Simulation summary

When Na2CuSbS3 (P21/c, no. 14) is calculated with r2SCAN shifted to the HSE06 gap, the computed offset of the absorption onset above the band gap is 0.00 eV, the photon energy at which the direct absorption coefficient reaches 10 μm⁻¹ is 2.34 eV, the direct absorption coefficient at 589 nm is 0.00 per μm and the ideal PCE at 0.5 μm absorber thickness (direct transitions only) is 19.9 %. When KEuPdO3 (C2/m, no. 12) is calculated with r2SCAN shifted to the HSE06 gap, the computed offset of the absorption onset above the band gap is 0.22 eV, the photon energy at which the direct absorption coefficient reaches 10 μm⁻¹ is 2.34 eV, the direct absorption coefficient at 589 nm is 0.00 per μm and the ideal PCE at 0.5 μm absorber thickness (direct transitions only) is 16.4 %. We ran r2SCAN+rVV10 shifted to the HSE06 gap on AlCrS3 (Cmc21, no. 36) and found that its computed offset of the absorption onset above the band gap is 0.35 eV, its photon energy at which the direct absorption coefficient reaches 10 μm⁻¹ is 2.89 eV, its direct absorption coefficient at 589 nm is 0.00 per μm and its ideal PCE at 0.5 μm absorber thickness (direct transitions only) is 10.9 %. We ran r2SCAN+U+rVV10 shifted to the HSE06 gap on RbCuFe2Cl8 (C2/m, no. 12) and found that its computed offset of the absorption onset above the band gap is 0.02 eV, its photon energy at which the direct absorption coefficient reaches 10 μm⁻¹ is 1.88 eV, its direct absorption coefficient at 589 nm is 33 per μm and its ideal PCE at 0.5 μm absorber thickness (direct transitions only) is 25.7 %. We ran r2SCAN shifted to the HSE06 gap on Sr6Sn2O (P21/c, no. 14) and found that its computed offset of the absorption onset above the band gap is 0.25 eV, its photon energy at which the direct absorption coefficient reaches 10 μm⁻¹ is 1.07 eV, its direct absorption coefficient at 589 nm is 42 per μm and its ideal PCE at 0.5 μm absorber thickness (direct transitions only) is 11.7 %. When Ca6VN5 (P63/mcm, no. 193) is calculated with r2SCAN shifted to the HSE06 gap, the computed offset of the absorption onset above the band gap is 0.00 eV, the photon energy at which the direct absorption coefficient reaches 10 μm⁻¹ is 2.06 eV and the ideal PCE at 0.5 μm absorber thickness (direct transitions only) is 21.5 %. When CsCeS2F (P21/m) is calculated with r2SCAN+rVV10 shifted to the HSE06 gap, the computed offset of the absorption onset above the band gap is 0.28 eV, the photon energy at which the direct absorption coefficient reaches 10 μm⁻¹ is 2.76 eV, the direct absorption coefficient at 589 nm is 0.00 per μm and the ideal PCE at 0.5 μm absorber thickness (direct transitions only) is 8.0 %. We ran r2SCAN+rVV10 shifted to the HSE06 gap on NaNbTe2 (P63/mmc, no. 194) and found that its computed offset of the absorption onset above the band gap is 0.31 eV, its direct absorption coefficient at 589 nm is 28 per μm and its ideal PCE at 0.5 μm absorber thickness (direct transitions only) is 21.8 %. When Rb3PmTb2Te6 (C2/m, no. 12) is calculated with r2SCAN+rVV10 shifted to the HSE06 gap (remark: 4f levels left out), the computed offset of the absorption onset above the band gap is 0.87 eV, the photon energy at which the direct absorption coefficient reaches 10 μm⁻¹ is 2.88 eV, the direct absorption coefficient at 589 nm is 0.00 per μm and the ideal PCE at 0.5 μm absorber thickness (direct transitions only) is 4.8 %. When Na4Au2BiAs (Amm2, no. 38) is calculated with r2SCAN shifted to the HSE06 gap + SOC, the computed offset of the absorption onset above the band gap is 0.10 eV, the photon energy at which the direct absorption coefficient reaches 10 μm⁻¹ is 0.96 eV, the direct absorption coefficient at 589 nm is 39 per μm and the ideal PCE at 0.5 μm absorber thickness (direct transitions only) is 14.8 %. When KAuPaTe3 (Cmcm, no. 63) is calculated with r2SCAN+rVV10 shifted to the HSE06 gap, the computed offset of the absorption onset above the band gap is 0.13 eV, the photon energy at which the direct absorption coefficient reaches 10 μm⁻¹ is 2.84 eV, the direct absorption coefficient at 589 nm is 2.3 per μm and the ideal PCE at 0.5 μm absorber thickness (direct transitions only) is 21.5 %. When Cs2MgNp2Se6 (C2/m, no. 12) is calculated with r2SCAN+rVV10 shifted to the HSE06 gap, the computed offset of the absorption onset above the band gap is 0.04 eV, the photon energy at which the direct absorption coefficient reaches 10 μm⁻¹ is 3.18 eV, the direct absorption coefficient at 589 nm is 0.00 per μm and the ideal PCE at 0.5 μm absorber thickness (direct transitions only) is 13.8 %. When Li2TlHgF8 (I-4m2, no. 119) is calculated with r2SCAN shifted to the HSE06 gap, the computed offset of the absorption onset above the band gap is 0.06 eV, the photon energy at which the direct absorption coefficient reaches 10 μm⁻¹ is 1.88 eV, the direct absorption coefficient at 589 nm is 23 per μm and the ideal PCE at 0.5 μm absorber thickness (direct transitions only) is 24.2 %. When CsYBeTe3 (Cmcm, no. 63) is calculated with r2SCAN+rVV10 shifted to the HSE06 gap, the computed offset of the absorption onset above the band gap is 0.13 eV, the photon energy at which the direct absorption coefficient reaches 10 μm⁻¹ is 3.25 eV, the direct absorption coefficient at 589 nm is 0.55 per μm and the ideal PCE at 0.5 μm absorber thickness (direct transitions only) is 17.8 %. We ran r2SCAN shifted to the HSE06 gap on Na3USn2S6 (C2/m) and found that its computed offset of the absorption onset above the band gap is 0.18 eV, its photon energy at which the direct absorption coefficient reaches 10 μm⁻¹ is 2.25 eV, its direct absorption coefficient at 589 nm is 7.0 per μm and its ideal PCE at 0.5 μm absorber thickness (direct transitions only) is 24.8 %. When BaAgInSe3 (P21/m) is calculated with r2SCAN+rVV10 shifted to the HSE06 gap, the computed offset of the absorption onset above the band gap is 0.38 eV, the photon energy at which the direct absorption coefficient reaches 10 μm⁻¹ is 2.64 eV, the direct absorption coefficient at 589 nm is 2.0 per μm and the ideal PCE at 0.5 μm absorber thickness (direct transitions only) is 22.1 %. When Ag6NiF8 (R-3, no. 148) is calculated with r2SCAN+U shifted to the HSE06 gap, the computed offset of the absorption onset above the band gap is 0.49 eV, the photon energy at which the direct absorption coefficient reaches 10 μm⁻¹ is 4.07 eV, the direct absorption coefficient at 589 nm is 0.00 per μm and the ideal PCE at 0.5 μm absorber thickness (direct transitions only) is 8.6 %. When ZnInGaTe4 (I-4, no. 82) is calculated with r2SCAN shifted to the HSE06 gap + SOC, the computed offset of the absorption onset above the band gap is 0.14 eV, the photon energy at which the direct absorption coefficient reaches 10 μm⁻¹ is 2.43 eV, the direct absorption coefficient at 589 nm is 3.1 per μm and the ideal PCE at 0.5 μm absorber thickness (direct transitions only) is 25.9 %. When BaAc2H8 (Immm) is calculated with r2SCAN shifted to the HSE06 gap, the computed offset of the absorption onset above the band gap is 1.08 eV, the photon energy at which the direct absorption coefficient reaches 10 μm⁻¹ is 3.69 eV, the direct absorption coefficient at 589 nm is 0.00 per μm and the ideal PCE at 0.5 μm absorber thickness (direct transitions only) is 0.6 %. We ran r2SCAN+rVV10 shifted to the HSE06 gap on Rb3K3Te2S4 (P-62m, no. 189) and found that its computed offset of the absorption onset above the band gap is 1.74 eV, its photon energy at which the direct absorption coefficient reaches 10 μm⁻¹ is 2.97 eV, its direct absorption coefficient at 589 nm is 0.40 per μm and its ideal PCE at 0.5 μm absorber thickness (direct transitions only) is 3.7 %. When Ca2CrRuO6 (C2/m, no. 12) is calculated with r2SCAN+U shifted to the HSE06 gap, the computed offset of the absorption onset above the band gap is 0.22 eV, the photon energy at which the direct absorption coefficient reaches 10 μm⁻¹ is 2.27 eV, the direct absorption coefficient at 589 nm is 1.4 per μm and the ideal PCE at 0.5 μm absorber thickness (direct transitions only) is 19.1 %. When CsLiTlSb (R3m) is calculated with r2SCAN+rVV10 shifted to the HSE06 gap, the computed offset of the absorption onset above the band gap is 0.33 eV, the photon energy at which the direct absorption coefficient reaches 10 μm⁻¹ is 1.69 eV, the direct absorption coefficient at 589 nm is 31 per μm and the ideal PCE at 0.5 μm absorber thickness (direct transitions only) is 21.0 %. When Na2LiAlSb2 (Ibam) is calculated with r2SCAN+rVV10 shifted to the HSE06 gap, the computed offset of the absorption onset above the band gap is 0.83 eV, the photon energy at which the direct absorption coefficient reaches 10 μm⁻¹ is 2.40 eV, the direct absorption coefficient at 589 nm is 2.0 per μm and the ideal PCE at 0.5 μm absorber thickness (direct transitions only) is 13.7 %. We ran r2SCAN+U shifted to the HSE06 gap on CaFe4O6 (Cmcm, no. 63) and found that its computed offset of the absorption onset above the band gap is 0.00 eV, its photon energy at which the direct absorption coefficient reaches 10 μm⁻¹ is 1.57 eV, its direct absorption coefficient at 589 nm is 3.7 per μm and its ideal PCE at 0.5 μm absorber thickness (direct transitions only) is 29.0 %. We ran r2SCAN shifted to the HSE06 gap on Sr5Co2N4 (P4/ncc, no. 130) and found that its computed offset of the absorption onset above the band gap is 0.07 eV, its photon energy at which the direct absorption coefficient reaches 10 μm⁻¹ is 1.79 eV, its direct absorption coefficient at 589 nm is 17 per μm and its ideal PCE at 0.5 μm absorber thickness (direct transitions only) is 30.0 %. We ran r2SCAN+rVV10 shifted to the HSE06 gap on LiHgO (C2/m, no. 12) and found that its computed offset of the absorption onset above the band gap is 0.33 eV, its photon energy at which the direct absorption coefficient reaches 10 μm⁻¹ is 2.73 eV, its direct absorption coefficient at 589 nm is 0.00 per μm and its ideal PCE at 0.5 μm absorber thickness (direct transitions only) is 8.7 %. When TmZn3P3 (P63/mmc, no. 194) is calculated with r2SCAN shifted to the HSE06 gap (remark: 4f levels left out), the computed offset of the absorption onset above the band gap is 1.32 eV, the photon energy at which the direct absorption coefficient reaches 10 μm⁻¹ is 2.50 eV, the direct absorption coefficient at 589 nm is 0.025 per μm and the ideal PCE at 0.5 μm absorber thickness (direct transitions only) is 5.5 %. We ran r2SCAN+rVV10 shifted to the HSE06 gap on RbNaCd3S4 (Cm, no. 8) and found that its computed offset of the absorption onset above the band gap is 0.21 eV, its photon energy at which the direct absorption coefficient reaches 10 μm⁻¹ is 3.49 eV, its direct absorption coefficient at 589 nm is 0.00 per μm and its ideal PCE at 0.5 μm absorber thickness (direct transitions only) is 11.6 %. When Nd5Co2O12 (P1, no. 1) is calculated with r2SCAN+U shifted to the HSE06 gap (remark: 4f levels left out), the computed offset of the absorption onset above the band gap is 0.01 eV, the photon energy at which the direct absorption coefficient reaches 10 μm⁻¹ is 2.03 eV, the direct absorption coefficient at 589 nm is 17 per μm and the ideal PCE at 0.5 μm absorber thickness (direct transitions only) is 24.9 %. When AgInTe2 (I-42d) is calculated with r2SCAN+rVV10 shifted to the HSE06 gap, the computed offset of the absorption onset above the band gap is 0.10 eV, the photon energy at which the direct absorption coefficient reaches 10 μm⁻¹ is 2.07 eV, the direct absorption coefficient at 589 nm is 11 per μm and the ideal PCE at 0.5 μm absorber thickness (direct transitions only) is 28.6 %. We ran r2SCAN+U+rVV10 shifted to the HSE06 gap on FeI2Br (Imm2, no. 44) and found that its computed offset of the absorption onset above the band gap is 0.50 eV, its photon energy at which the direct absorption coefficient reaches 10 μm⁻¹ is 2.25 eV, its direct absorption coefficient at 589 nm is 7.3 per μm and its ideal PCE at 0.5 μm absorber thickness (direct transitions only) is 16.1 %. We ran r2SCAN+rVV10 shifted to the HSE06 gap on NaAgIn2S4 (I-4, no. 82) and found that its computed offset of the absorption onset above the band gap is 0.10 eV, its photon energy at which the direct absorption coefficient reaches 10 μm⁻¹ is 3.37 eV, its direct absorption coefficient at 589 nm is 0.00 per μm and its ideal PCE at 0.5 μm absorber thickness (direct transitions only) is 15.4 %.